Crystal; Space group; Case; Functional; Frequency below which heat is carried in 100 nm grains (50%) [cm-1]; Frequency below which heat is carried in 100 nm grains (90%) [cm-1]
BaSrMnSe3; Pnma; at 600 K; r2SCAN+rVV10; 46; 108